Calculations on KNiO6I (space group P312) with PBEsol yield a ΔH$_{f}$ of -0.88 eV/atom.

With r2SCAN+rVV10, we obtain for orthorhombic Sr$_{4}$P$_{2}$O (space group Cmce) a ΔH$_{f}$ of -1.81 eV/atom.

With r2SCAN+rVV10, we obtain for rhombohedral PbGeSe$_{2}$ (space group R3m) a ΔH$_{f}$ of -0.39 eV/atom.

Calculations on half-Heusler TiPtSn with rev-vdW-DF2 yield a ΔH$_{f}$ of -0.82 eV/atom.

With HSE06, we obtain for cubic PtIr$_{3}$Al$_{4}$ (space group Im-3m) a ΔH$_{f}$ of -1.09 eV/atom.

With r2SCAN+U, we obtain for Ba3Mn2WO9 (space group P-3m1) a ΔH$_{f}$ of -2.70 eV/atom.

Calculations on AlNi5 (space group Cmmm) with SevenNet-0 (machine-learned potential) yield a ΔH$_{f}$ of -0.29 eV/atom.

Calculations on tetragonal BaCd$_{11}$ (space group I4$_{1}$/amd) with r2SCAN yield a ΔH$_{f}$ of -0.20 eV/atom.

Calculations on Sr2MnCrAsO3 (space group P4/nmm) with r2SCAN yield a ΔH$_{f}$ of -2.24 eV/atom.

With RPBE, we obtain for KEuGeS4 (space group P21) a ΔH$_{f}$ of -1.07 eV/atom.

With PBEsol+D3, we obtain for RbKGaF5 (space group Pmmm) a ΔH$_{f}$ of -2.85 eV/atom.

Calculations on orthorhombic HfSe$_{2}$ (space group Pnma) with LDA yield a ΔH$_{f}$ of -1.21 eV/atom.